compound & space group & functional & result \\
\hline
HfSnO4 & #109 & r2SCAN & √⟨u²⟩ per Cartesian component for Hf at 298 K 0.060 Å; √⟨u²⟩ per Cartesian component for Sn at 298 K 0.055 Å; √⟨u²⟩ per Cartesian component for O at 298 K 0.074 Å \\
BaSn4(PO4)6 & #148 & r2SCAN & √⟨u²⟩ per Cartesian component for Ba at 298 K 0.117 Å; √⟨u²⟩ per Cartesian component for Sn at 298 K 0.064 Å; √⟨u²⟩ per Cartesian component for P at 298 K 0.068 Å; √⟨u²⟩ per Cartesian component for O at 298 K 0.100 Å \\
K6MgO4 & #186 & r2SCAN & √⟨u²⟩ per Cartesian component for K at 298 K 0.128 Å; √⟨u²⟩ per Cartesian component for Mg at 298 K 0.093 Å; √⟨u²⟩ per Cartesian component for O at 298 K 0.113 Å \\
Zr5Si4 & P41212 & r2SCAN & √⟨u²⟩ per Cartesian component for Zr at 298 K 0.062 Å; √⟨u²⟩ per Cartesian component for Si at 298 K 0.070 Å \\
Rb2MnO3 & #63 & r2SCAN+U & √⟨u²⟩ per Cartesian component for Rb at 298 K 0.126 Å; √⟨u²⟩ per Cartesian component for Mn at 298 K 0.080 Å; √⟨u²⟩ per Cartesian component for O at 298 K 0.120 Å \\
Ba3TaAs3O & #62 & r2SCAN+rVV10 & √⟨u²⟩ per Cartesian component for Ba at 298 K 0.111 Å; √⟨u²⟩ per Cartesian component for Ta at 298 K 0.090 Å; √⟨u²⟩ per Cartesian component for As at 298 K 0.114 Å; √⟨u²⟩ per Cartesian component for O at 298 K 0.105 Å \\
K2FeF5 & #12 & r2SCAN+U & √⟨u²⟩ per Cartesian component for K at 298 K 0.128 Å; √⟨u²⟩ per Cartesian component for Fe at 298 K 0.091 Å; √⟨u²⟩ per Cartesian component for F at 298 K 0.137 Å \\
MnPSe3 & #12 & r2SCAN+rVV10 & √⟨u²⟩ per Cartesian component for Mn at 298 K 0.133 Å; √⟨u²⟩ per Cartesian component for P at 298 K 0.102 Å; √⟨u²⟩ per Cartesian component for Se at 298 K 0.115 Å \\
Zr3GeO8 & #121 & r2SCAN & √⟨u²⟩ per Cartesian component for Zr at 298 K 0.061 Å; √⟨u²⟩ per Cartesian component for Ge at 298 K 0.059 Å; √⟨u²⟩ per Cartesian component for O at 298 K 0.077 Å \\
CaVF4 & #109 & r2SCAN+U & √⟨u²⟩ per Cartesian component for Ca at 298 K 0.100 Å; √⟨u²⟩ per Cartesian component for V at 298 K 0.085 Å; √⟨u²⟩ per Cartesian component for F at 298 K 0.123 Å \\
Y2Se3 & #70 & r2SCAN+rVV10 & √⟨u²⟩ per Cartesian component for Y at 298 K 0.093 Å; √⟨u²⟩ per Cartesian component for Se at 298 K 0.095 Å \\
PdSiF6 & R-3 & r2SCAN & √⟨u²⟩ per Cartesian component for Pd at 298 K 0.082 Å; √⟨u²⟩ per Cartesian component for Si at 298 K 0.076 Å; √⟨u²⟩ per Cartesian component for F at 298 K 0.105 Å \\
SrSi7N10 & #7 & r2SCAN & √⟨u²⟩ per Cartesian component for Sr at 298 K 0.147 Å; √⟨u²⟩ per Cartesian component for Si at 298 K 0.054 Å; √⟨u²⟩ per Cartesian component for N at 298 K 0.070 Å \\